Calculated properties

Formula; Space group; System; Method; Result
alpha-Ti; No. 194; [0001] axis strained uniaxially by -2%; r²SCAN; "in-plane ρλ product 12.07 10⁻¹⁶ Ω m²; out-of-plane (c-axis) ρλ product 10.61 10⁻¹⁶ Ω m²; ΔE vs. the undeformed cell 3.235 meV per atom; uniaxial normal stress (compression negative) -3.004 GPa"
Mg3Zr; P-6m2; -; r²SCAN; "in-plane ρλ product 11.82 10⁻¹⁶ Ω m²; out-of-plane (c-axis) ρλ product 18.19 10⁻¹⁶ Ω m²"